DFT results

Formula; Symmetry; Method; Result
trigonal barium calcium selenide Ba₂CaSe₃; P-3m1; LDA; unit-cell volume (6 atoms) 185.0 Å³
BAl4Sb5; Cm; HSE06; unit cell volume (Z = 2) 535.9 Å³